DFT results

At the r²SCAN level, NiRhSi (space group Pnma) shows a mean interband ε2 from 800 to 2500 nm of 32.
At the r²SCAN level, MnNiAl2 (space group P4/mmm, tetragonal) shows a mean interband ε2 from 800 to 2500 nm of 9.8.
According to r²SCAN, ZrIrSi (space group P-62m, hexagonal) has a mean interband ε2 from 800 to 2500 nm of 25.
According to r²SCAN, V4Al2CN (space group P-3m1) has a mean interband ε2 from 800 to 2500 nm of 27.
At the r²SCAN level, YbCuSb (space group P6_3/mmc, hexagonal) shows a mean interband ε2 from 800 to 2500 nm of 12.
At the r²SCAN level, ScPtGe (space group P6_3mc, hexagonal) shows a mean interband ε2 from 800 to 2500 nm of 14.
At the r²SCAN level, PaRuP (space group P-6m2, hexagonal) shows a mean interband ε2 from 800 to 2500 nm of 34.
At the r²SCAN level, Ba3Rh8B6 (space group Fmmm, orthorhombic) shows a mean interband ε2 from 800 to 2500 nm of 25.